Computed values

Crystal & Space group & Functional & Result \\
\hline
Cs$_{2}$PbSe$_{2}$O$_{8}$ & R$\bar{3}$m & r2SCAN-L & unit cell volume (hexagonal axes) 700.0 Å³; number of formula units Z 3 \\
KRa$_{4}$F$_{10}$ & I4/m & DFT (r2SCAN) & unit cell volume (30 atoms) 642.3 Å³ \\
KAlSiO$_{4}$ & I$\bar{4}$ & PET-MAD-S 1.6 (machine-learned potential) & unit cell volume 214.2 Å³; number of formula units Z 2 \\
TbInO$_{3}$ & P6$_{3}$cm & vdW-DF3-opt2 & unit cell volume (Z = 6) 426.0 Å³ \\
ordered Sc$_{0.5}$Ga$_{0.5}$N & P3m1 & DFT-PBEsol & unit cell volume 123.7 Å³; number of atoms in the cell 12 \\
AgNi3PdSn & R3m & DFT (r2SCAN) & unit cell volume (hexagonal axes, Z = 3) 256.1 Å³ \\
Zr2InC & R-3m & r2SCAN+rVV10 & unit cell volume (hexagonal axes) 218.7 Å³; number of formula units Z 3 \\
In$_{3}$Ga$_{3}$Sb$_{2}$As$_{4}$ & Cm & DFT (r2SCAN) & unit cell volume (24 atoms) 663.7 Å³ \\
Sc$_{6}$MnCo$_{2}$ & Immm & DFT (r2SCAN) & unit cell volume 713.2 Å³; number of atoms in the cell 36 \\
Cu2CrS4 & P-42m & DFT (LDA) & unit cell volume (Z = 1) 130.0 Å³ \\
RaCd$_{2}$Bi$_{2}$ & P$\bar{3}$m1 & SCAN & unit cell volume (Z = 1) 177.1 Å³ \\
Mn3Pd12In & P4/mmm & DFT (r2SCAN) & unit cell volume 242.1 Å³; number of atoms in the cell 16 \\
FeCo$_{3}$B$_{4}$ & Pmn2$_{1}$ & DFT (r2SCAN) & unit cell volume (Z = 2) 123.4 Å³ \\
chalcopyrite CdGeP$_{2}$ & I$\bar{4}$2d & HSE06+D3 & unit cell volume 346.1 Å³; number of atoms in the cell 16 \\
ordered GaSe$_{0.875}$S$_{0.125}$ & Pm & PET-OMAD-S+D3(BJ) (machine-learned potential) & unit cell volume (16 atoms) 360.3 Å³; volume per atom 22.52 Å³ \\
Cu$_{3}$Sn & P6$_{3}$/mmc & r2SCAN+SOC & unit cell volume (Z = 2) 112.5 Å³ \\